Computed values

compound  space group  system  functional  remark  net magnetic moment of the defect with charge +1 [μB]
ordered Hf$_{0.5}$Zr$_{0.5}$O$_2$  No. 7  pair made of Ti replacing Hf and Sc replacing Hf, ordered alloy  HSE06  the host may rearrange around Sc_Hf–Ti_Hf(+1)  2